First-principles data

Within DFT-PBEsol, tetragonal Ag2AlZn2 (space group I4/mmm) is found to have a volume of 16 Å³/atom.